Computed values

r2SCAN run on Ca₂Pt₂Ge₃ (Cmcm) finished: spectral reflectance R(λ) at 450 nm = 46 %, spectral reflectance R(λ) at 550 nm = 46 %, spectral reflectance R(λ) at 633 nm = 44 %, spectral reflectance R(λ) at 650 nm = 44 %
r2SCAN run on SrMgCu₂Ge₂ (P3̄m1) finished: spectral reflectance R(λ) at 450 nm = 41 %, spectral reflectance R(λ) at 550 nm = 33 %, spectral reflectance R(λ) at 633 nm = 30 %, spectral reflectance R(λ) at 650 nm = 35 %
r2SCAN run on BaAuInGa₂ (Imm2) finished: spectral reflectance R(λ) at 450 nm = 53 %, spectral reflectance R(λ) at 550 nm = 55 %, spectral reflectance R(λ) at 633 nm = 60 %, spectral reflectance R(λ) at 650 nm = 60 %
r2SCAN run on AuHfN (I4/mmm) finished: spectral reflectance R(λ) at 450 nm = 34 %, spectral reflectance R(λ) at 550 nm = 42 %, spectral reflectance R(λ) at 633 nm = 51 %, spectral reflectance R(λ) at 650 nm = 52 %
r2SCAN run on TiFeCo₂Ir₂Ga₂ (P4̄m2) finished: spectral reflectance R(λ) at 450 nm = 57 %, spectral reflectance R(λ) at 550 nm = 57 %, spectral reflectance R(λ) at 633 nm = 53 %, spectral reflectance R(λ) at 650 nm = 53 %
r2SCAN run on Pt4B (P4/nmm) finished: spectral reflectance R(λ) at 450 nm = 58 %, spectral reflectance R(λ) at 550 nm = 62 %, spectral reflectance R(λ) at 633 nm = 68 %, spectral reflectance R(λ) at 650 nm = 68 %
r2SCAN run on LaMnAgSi2 (I-4m2) finished: spectral reflectance R(λ) at 450 nm = 49 %, spectral reflectance R(λ) at 550 nm = 47 %, spectral reflectance R(λ) at 633 nm = 48 %, spectral reflectance R(λ) at 650 nm = 48 %
r2SCAN run on Mg10Ag3Ga3 (P-62m) finished: spectral reflectance R(λ) at 450 nm = 81 %, spectral reflectance R(λ) at 550 nm = 79 %, spectral reflectance R(λ) at 633 nm = 80 %, spectral reflectance R(λ) at 650 nm = 80 %
r2SCAN run on Co₃Zn₄ (I4/mmm) finished: spectral reflectance R(λ) at 450 nm = 56 %, spectral reflectance R(λ) at 550 nm = 59 %, spectral reflectance R(λ) at 633 nm = 58 %, spectral reflectance R(λ) at 650 nm = 60 %
r2SCAN run on Ti₄MnCo₃ (P4/mmm) finished: spectral reflectance R(λ) at 450 nm = 56 %, spectral reflectance R(λ) at 550 nm = 53 %, spectral reflectance R(λ) at 633 nm = 53 %, spectral reflectance R(λ) at 650 nm = 53 %
r2SCAN run on SrCa2Ir (Pnma) finished: spectral reflectance R(λ) at 450 nm = 47 %, spectral reflectance R(λ) at 550 nm = 47 %, spectral reflectance R(λ) at 633 nm = 52 %, spectral reflectance R(λ) at 650 nm = 53 %
r2SCAN run on CaY₃Si₈ (P4̄m2) finished: spectral reflectance R(λ) at 450 nm = 52 %, spectral reflectance R(λ) at 550 nm = 58 %, spectral reflectance R(λ) at 633 nm = 59 %, spectral reflectance R(λ) at 650 nm = 59 %
r2SCAN run on Ni₉SnSb₂ (P4/mmm) finished: spectral reflectance R(λ) at 450 nm = 46 %, spectral reflectance R(λ) at 550 nm = 60 %, spectral reflectance R(λ) at 633 nm = 66 %, spectral reflectance R(λ) at 650 nm = 67 %
r2SCAN run on Hf2Zr3Rh2 (C2/m) finished: spectral reflectance R(λ) at 450 nm = 53 %, spectral reflectance R(λ) at 550 nm = 55 %, spectral reflectance R(λ) at 633 nm = 56 %, spectral reflectance R(λ) at 650 nm = 56 %
r2SCAN run on LiPaPt₆ (P4/mmm) finished: spectral reflectance R(λ) at 450 nm = 55 %, spectral reflectance R(λ) at 550 nm = 57 %, spectral reflectance R(λ) at 633 nm = 51 %, spectral reflectance R(λ) at 650 nm = 52 %
r2SCAN run on La₂Ga₂Al (P4/mbm) finished: spectral reflectance R(λ) at 450 nm = 56 %, spectral reflectance R(λ) at 550 nm = 59 %, spectral reflectance R(λ) at 633 nm = 60 %, spectral reflectance R(λ) at 650 nm = 60 %